Simulation summary

Formula & Space group & System & Method & Remark & Energy of formation [eV/atom] \\
\hline
Ti$_3$WMo$_2$B$_4$ & Amm2 & - & DFT (r2SCAN) & - & -0.69 \\
RhPt$_5$Cu$_4$ & P4/mmm & - & RPA@r²SCAN & - & -0.11 \\
Ce$_2$MnIr$_2$ & C2/m & - & DFT (PBEsol) & - & -0.44 \\
Ga$_4$NAs$_2$Sb & R3m & - & PET-OMat-S (machine-learned potential) & - & -0.05 \\
Zr$_2$PdPtSn$_2$ & Pm & - & DFT (r2SCAN) & - & -1.01 \\
ScMnNi & Imma & - & DFT (r2SCAN) & - & -0.35 \\
CaTi(BO$_3$)$_2$ & R-3 & - & DFT (r2SCAN) & - & -3.04 \\
CsCoHP$_3$O$_{10}$ & C2 & - & r²SCAN+U & - & -2.18 \\
In4GaSb5 & R3m & - & TM & doubtful: the cell isn't fully relaxed & -0.02 \\
LaY3B24 & Cmmm & - & DFT (r2SCAN) & - & -0.50 \\
AlNbO$_4$ & Cmmm & - & hybrid DFT (HSE06) & - & -2.92 \\
K$_2$CdGeCl$_6$ & R3 & - & DFT (PBEsol) & - & -1.41 \\
Zr$_2$CuAl & I4/mmm & - & TM & - & -0.26 \\
HfNb$_2$Mo & F-43m & - & DFT (r2SCAN) & - & 0.04 \\
Zr$_2$Zn$_2$Sn & Cmmm & - & DFT (r2SCAN) & - & -0.43 \\
Pb3CdSnS5 & R3m & - & DFT (PBEsol) & - & -0.53 \\
Ca3PdSi3 & Cmcm & - & DFT (r2SCAN) & - & -0.66 \\
La2AgAuIn6 & P4mm & 1 + 1 superlattice & vdW-DF3-opt1 & - & -0.44 \\
Ti$_3$VCN & Imm2 & - & SOGGA & doubtful: it includes the strain energy of another functional's geometry & -0.98 \\
ordered GaAs$_{0.25}$P$_{0.75}$ & P-43m & - & DFT (r2SCAN) & - & -0.50 \\
Zr$_4$NiCu & Cmmm & - & DFT (r2SCAN) & - & -0.18 \\
H4PbPCl3 & R3 & - & DFT (r2SCAN) & - & -0.64 \\
BaLuAgSe$_2$S & Cmcm & - & r²SCAN+rVV10 & - & -1.81 \\
ordered Pt$_3$Al$_{0.25}$Ga$_{0.75}$ & P-42m & - & DFT (PBEsol) & - & -0.53 \\